According to MACE-MPA-0 (machine-learned potential), CsAgS3 in C2/c has a unit cell volume of 613.4 Å³ and a number of atoms in the cell of 20. According to r2SCAN+SOC, N2ScY in C2/m has a conventional cell volume (Z = 6) of 314.0 Å³. At the r2SCAN+SOC level, Pb5RuSn3 in Amm2 shows a cell volume of 496.3 Å³, a number of atoms in the cell of 18 and a volume per atom of 27.57 Å³. According to r2SCAN, BaAg2ZnF6 in P21/c has a unit cell volume (Z = 2) of 308.6 Å³ and a volume per atom of 15.43 Å³. According to PET-MAD-S 1.6 (machine-learned potential), Ni4O3Se in I-42m has a unit cell volume of 185.2 Å³, a number of atoms in the cell of 16 and a volume per atom of 11.58 Å³. At the rVV10 level, SSeSn in Cm shows a unit cell volume of 608.0 Å³ and a number of atoms in the cell of 24. According to rev-vdW-DF2, CdSnTe2 in P4mm has a unit cell volume (4 atoms) of 128.1 Å³ and a volume per atom of 32.02 Å³. At the MACE-MPA-0 (machine-learned potential) level, Pb2SSe in P4/mmm shows a unit cell volume of 115.3 Å³, a number of formula units Z of 1 and a volume per atom of 28.83 Å³. According to HSE06+D3(BJ), SSeTe2Ti2 in P3m1 has a unit cell volume of 262.9 Å³, a number of formula units Z of 2 and a volume per atom of 21.90 Å³. At the HSE06+D3 level, cubic Ag2O4W (remark: D3 may have made this false) shows a unit cell volume of 805.3 Å³ and a number of formula units Z of 8. According to MACE-MPA-0 (machine-learned potential), Ba2BiKO5 in Immm has a conventional cell volume (Z = 2) of 357.7 Å³ and a volume per atom of 19.87 Å³. At the PBEsol level, DyFeNi4 in P-6m2 shows a conventional cell volume of 78.87 Å³, a number of atoms in the cell of 6 and a volume per atom of 13.14 Å³.